Calculated properties

ScAlRh2 (space group P4/mmm) / PET-OMAD-S (machine-learned potential) / conventional cell volume (Z = 1): 58.16 Å³
LiLa2LuSi2O8F2 (space group P21) / PBE0 / conventional cell volume (32 atoms): 410.2 Å³
BaSrF2 (space group R-3m) / r2SCAN meta-GGA / conventional cell volume (hexagonal axes): 340.1 Å³ / number of atoms in the cell: 12
Ca3TiOS4 (space group P-1) / r2SCAN meta-GGA / conventional cell volume (72 atoms): 1471 Å³
Sr2Ni5PdSn (space group Cm) / DFT (PBEsol) / conventional cell volume (Z = 2): 305.8 Å³
L12 Pd3Cu / HSE06 hybrid DFT / conventional cell volume (4 atoms): 56.95 Å³
sodium gallate (space group R-3m) / r2SCAN+rVV10 / conventional cell volume (hexagonal axes, 12 atoms): 121.2 Å³ / volume per atom: 10.10 Å³
ScTiB3 (space group Cmcm) / r2SCAN meta-GGA / conventional cell volume (20 atoms): 205.0 Å³
SrAsH (space group P21/m) / HSE06 hybrid DFT / conventional cell volume: 134.4 Å³ / number of formula units Z: 2
alpha-boron suboxide / r2SCAN meta-GGA / conventional cell volume (hexagonal axes): 307.0 Å³ / number of formula units Z: 6
TaNiAl2 (space group P4/mmm) / r2SCAN meta-GGA / conventional cell volume: 56.29 Å³ / number of formula units Z: 1
Sc3CuPt (space group P2/m) / r2SCAN meta-GGA / conventional cell volume: 200.4 Å³ / number of formula units Z: 2
magnesium thioaluminate (space group R-3m) / r2SCAN meta-GGA / conventional cell volume (hexagonal axes): 443.9 Å³ / number of formula units Z: 3
Yb3GdCu8 (space group P-4m2) / r2SCAN meta-GGA / conventional cell volume (12 atoms): 194.0 Å³ / volume per atom: 16.16 Å³
TaNbW12 (space group Cmmm) / DFT (PBE) / conventional cell volume (28 atoms): 459.1 Å³ / volume per atom: 16.40 Å³
Si3O6I (space group R-3m) / r2SCAN+rVV10 / conventional cell volume (hexagonal axes, Z = 6): 1018 Å³